Sc5ZrAu4 (space group P4/mmm), point defect Zn_Au (site 2 of 2), 1-in-16 replacement by MACE-MPA-0 (machine-learned potential) => ΔE_sub 0.83 eV
Pb3Sn2HgSe6 (space group P-1), point defect Sb_Pb (site 2 of 2), 1-in-9 replacement by PET-OMAD-S (machine-learned potential) => ΔE_sub 0.67 eV
Ba4PI5 (space group P-1), point defect Te_I (site 3 of 3), 1-in-15 replacement by r²SCAN => ΔE_sub 2.00 eV
MgLaRu (space group P31m), point defect Ni_Ru (next to 3 La and 6 Mg), 1-in-9 replacement by HSE => ΔE_sub -0.73 eV
Rb2Zn3S4 (space group Ibam), point defect Sb_S, 1-in-16 replacement by r²SCAN => ΔE_sub 3.11 eV
In3Ga2Al3P8 (space group Cm), point defect Cd_In (site 2 of 3), 1-in-6 replacement by HSE (remark: doubtful: it includes the strain energy of another functional's geometry) => ΔE_sub 1.43 eV
epsilon-FeSi-type nickel monosilicide, point defect Cu_Si, 1-in-16 replacement by HSE => ΔE_sub -1.28 eV
Bi2Ge3O9 (space group P63/m), Ir substituting for Ge, 1 in 6 by GGA-PBEsol (remark: doubtful: two programs disagree under PBEsol) => ΔE_sub 4.87 eV
Ga2AlN2As (space group Imm2), point defect In_Al, 1-in-5 replacement by LDA (remark: doubtful: it includes the strain energy of another functional's geometry) => ΔE_sub 1.72 eV
Zr2NiZn3 (space group P6_3/mmc), point defect W_Zr, 1-in-12 replacement by HSE => ΔE_sub 1.65 eV
CaAu2Ge2 (space group I4/mmm), point defect As_Ge, 1-in-10 replacement by AM05 (remark: doubtful: it includes the strain energy of another functional's geometry) => ΔE_sub 0.10 eV
ScGe2BiSe5 (space group P3m1), point defect Ag_Ge (site 2 of 2), 1-in-8 replacement by LDA (remark: doubtful: it includes the strain energy of another functional's geometry) => ΔE_sub 0.03 eV
Mn3Ga (space group P2_1/m), point defect Ge_Ga, 1-in-8 replacement by r²SCAN (remark: doubtful: the cell isn't fully relaxed) => ΔE_sub 0.21 eV
molybdenum mononitride (space group P3m1), point defect Sb_Mo, 1-in-18 replacement by optPBE-vdW (remark: doubtful: it includes the strain energy of another functional's geometry) => ΔE_sub 3.89 eV
titanium disilicide (space group P3_212), point defect Sn_Ti, 1-in-9 replacement by optB88-vdW (remark: doubtful: it includes the strain energy of another functional's geometry) => ΔE_sub 4.35 eV
fcc palladium, point defect Li_Pd, 1-in-27 replacement by GGA-PBEsol => ΔE_sub -1.06 eV
NbCo2Al3 (space group P4/mmm), point defect Zn_Al (8-fold site), 1-in-12 replacement by LDA (remark: doubtful: it includes the strain energy of another functional's geometry) => ΔE_sub 1.05 eV
Sn3Ge3Si4 (space group Cm), point defect Al_Ge (next to 1 Ge, 1 Si and 2 Sn), 1-in-9 replacement by HSE (remark: doubtful: it includes the strain energy of another functional's geometry) => ΔE_sub 0.50 eV
ScCoFeSi2 (space group I-4m2), point defect Os_Fe, 1-in-5 replacement by r2SCAN+rVV10 => ΔE_sub -0.37 eV
9R-barium ruthenium trioxide (space group R-3m), point defect Bi_Ba (site 2 of 2), 1-in-6 replacement by vdW-DF2 (remark: doubtful: it includes the strain energy of another functional's geometry) => ΔE_sub 5.00 eV
TiVMo6 (space group P4/mmm), point defect Sn_V, 1-in-4 replacement by rev-vdW-DF2 (remark: doubtful: it includes the strain energy of another functional's geometry) => ΔE_sub 1.84 eV
Si2GeSn (space group P-3m1), P substituting for Ge, 1 in 8 by HSE (remark: doubtful: it includes the strain energy of another functional's geometry) => ΔE_sub 0.69 eV
SrRh6Sb3As (space group P-6m2), point defect Pt_Rh (11-fold site), 1-in-18 replacement by HSE => ΔE_sub 0.49 eV
Ru3PtAl4 (space group Pmmm), point defect Si_Al (next to 6 Al and 8 Ru), 1-in-16 replacement by HSE => ΔE_sub -0.36 eV